DFT results

| crystal | symmetry | theory | result |
|---|---|---|---|
| CaYSe2 | R-3m | PET-MAD-S 1.6 (machine-learned potential) | conventional cell volume (hexagonal axes, 12 atoms) 297.9 Å³; volume per atom 24.83 Å³ |
| Ba2Pt8Ge | Amm2 | r²SCAN | unit cell volume (22 atoms) 436.5 Å³ |
| trigonal Ge₇Ti₁₀ | P-31m | r²SCAN | unit-cell volume (Z = 1) 271.1 Å³ |
| monoclinic C₂TaVW₂ | Cm | MS-PBEl | unit cell volume 149.0 Å³; number of atoms in the cell 12 |
| hexagonal O₃U | P6/mmm | r²SCAN | unit cell volume (12 atoms) 231.2 Å³ |
| orthorhombic Bi₂Cs₃In₂ | Immm | r2SCAN+rVV10 | unit-cell volume (14 atoms) 652.3 Å³; volume per atom 46.59 Å³ |
| aphthitalite (K₃NaO₈S₂) | - | GGA-PBEsol | conventional cell volume (14 atoms) 202.9 Å³; volume per atom 14.50 Å³ |
| monoclinic Cd₃GeO₄ | Cm | r2SCAN+rVV10 | unit-cell volume 218.1 Å³; number of formula units Z 2 |
| B31 NiSi | - | GGA-PBE | volume of the conventional unit cell (8 atoms) 98.13 Å³; volume per atom 12.27 Å³ |
| rhombohedral BiNaS₂ | R-3m | r²SCAN | unit cell volume (hexagonal axes) 286.8 Å³; number of formula units Z 3 |
| cubic SiVW | F-43m | PET-OMat-S (machine-learned potential) | volume of the conventional unit cell 207.5 Å³; number of formula units Z 4; volume per atom 17.29 Å³ |
| orthorhombic Ag₂ScSn | Cmcm | r²SCAN | cell volume (Z = 4) 328.5 Å³ |
| MoO3-II | P21/m | rev-vdW-DF2 | cell volume (Z = 2) 102.1 Å³ |
| tetragonal NbO₆Sr₂W | P4/m | r²SCAN | conventional cell volume (Z = 1) 129.1 Å³ |
| orthorhombic AlGa₂P₃ | C222₁ | GGA-PBE | unit-cell volume (Z = 4) 500.5 Å³ |
| Zr2Ti3Cr | R-3m | PET-OMat-S (machine-learned potential) | unit cell volume (hexagonal axes, 18 atoms) 327.0 Å³ |